Calculated properties

Compound, Space group, Functional, Maximum bromine nuclear quadrupole resonance (NQR) frequency [MHz]
cubic LuNaRb2Br6, Fm-3m, r2SCAN+rVV10, 32.6